Crystal  Symmetry  Method  Remark  Result
orthorhombic Ir4Ag3  Fmmm, #69  r2SCAN  -  unit cell volume (28 atoms) 435.0 Å³
orthorhombic Ba2PuAmO6  Immm, #71  r²SCAN+U  -  unit cell volume (20 atoms) 342.8 Å³
tetragonal BeMnS2  I-42d, #122  PET-OMat-S (machine-learned potential)  -  unit cell volume 285.2 Å³; number of atoms in the cell 16
palladium (Pd)  -  optB88-vdW  -  volume of the conventional unit cell (4 atoms) 61.14 Å³
half-Heusler UPtSn  -  r²SCAN+rVV10  -  conventional cell volume (Z = 4) 292.2 Å³; volume per atom 24.35 Å³
orthorhombic In3P2As  Imm2, #44  PBEsol  -  volume of the conventional unit cell 315.7 Å³; number of atoms in the cell 12
MoRuAu  I4mm  OFR2  -  volume of the conventional unit cell 92.85 Å³; number of formula units Z 2
tetragonal Ti3Pt4Bi4  I-42m, #121  r2SCAN  -  unit cell volume 503.3 Å³; number of atoms in the cell 22
W4Nb  I4/mmm  PET-OMat-S (machine-learned potential)  -  conventional cell volume (10 atoms) 165.4 Å³; volume per atom 16.54 Å³
ScMoO4  P-1  r2SCAN  -  cell volume V 137.5 Å³; number of atoms in the cell 12; volume per atom 11.46 Å³
C7H7ClCuNO2  P21/c  r²SCAN+rVV10  -  cell volume 751.6 Å³; number of atoms in the cell 76
tetragonal MnNbZn6  P4/mmm, #123  r²SCAN+rVV10  -  unit cell volume 113.2 Å³; number of formula units Z 1; volume per atom 14.15 Å³
tetragonal TiWAl6  P4/mmm, #123  r2SCAN  -  conventional cell volume (Z = 1) 121.0 Å³; volume per atom 15.13 Å³
tetragonal beryllium telluride (BeTe)  P4_2/mnm, #136  PBEsol  -  cell volume 185.1 Å³; number of formula units Z 4; volume per atom 23.14 Å³
Cu2Ge2Te3  P31  r²SCAN+rVV10  -  volume of the conventional unit cell (Z = 6) 1086 Å³
HfNb2S3  P-62m  r2SCAN  -  volume of the unit cell 96.72 Å³; number of formula units Z 1
hexagonal AlB7P8  P-6m2, #187  PBE+D3(BJ)  -  volume of the unit cell (16 atoms) 258.8 Å³
monoclinic MgAsSe2I  C2/m, #12  r²SCAN+rVV10  -  conventional cell volume (Z = 4) 523.6 Å³
monoclinic Sc3AsTe3  P2_1/m, #11  PBEsol  -  cell volume V (14 atoms) 357.3 Å³
rhombohedral thallium arsenic selenide (Tl3AsSe3)  R3m, #160  RPBE  it relaxed far from the starting structure  volume of the unit cell (hexagonal axes, 21 atoms) 863.7 Å³
orthorhombic TlV2SbO8  Pnma, #62  HSE06  -  cell volume 748.3 Å³; number of formula units Z 4
orthorhombic SiGeO4  Cmmm, #65  PBEsol  -  volume of the unit cell 103.5 Å³; number of formula units Z 2
MgZnSeTe  R3m  PET-MAD-S 1.6 (machine-learned potential)  -  unit cell volume (hexagonal axes) 331.3 Å³; number of formula units Z 3
hexagonal Fe2Pd7  P-62m, #189  PET-OMat-S (machine-learned potential)  -  unit-cell volume (9 atoms) 133.2 Å³